Calculated properties

| Formula | Symmetry | Functional | Result |
|---|---|---|---|
| MnNb$_{2}$Te$_{6}$ | No. 12 | r²SCAN+rVV10 | computed band gap of the monolayer 0.00 eV |
| PbIn2I2Br2 | C2/m | r²SCAN+rVV10 | computed band gap of the monolayer 2.49 eV; computed monolayer band gap with spin-orbit coupling 2.13 eV |
| GaSiTe | No. 166 | HSE06 | computed band gap of the monolayer 2.02 eV |
| CaS2O6 | R3 | HSE06 | computed band gap of the monolayer 7.46 eV |
| TlCaVO$_{4}$ | No. 11 | r²SCAN+rVV10 | computed band gap of the monolayer 4.25 eV; computed E$_{g}$,dir (monolayer) 4.38 eV; computed monolayer band gap with spin-orbit coupling 4.22 eV |